Li₂BiNbO₆ (space group #148) by DFT-LDA => volume of the conventional unit cell (hexagonal axes, Z = 3) 326.6 Å³
Ti₂Au (space group #139) by vdW-DF-cx => volume of the conventional unit cell (6 atoms) 99.87 Å³, volume per atom 16.64 Å³
SmNi₂Ge₂ (space group #139) by DFT (PBE) => volume of the conventional unit cell (10 atoms) 167.1 Å³
RbKCl2F2 (space group Cmcm) by r2SCAN+rVV10 => volume of the conventional unit cell 544.5 Å³, number of formula units Z 4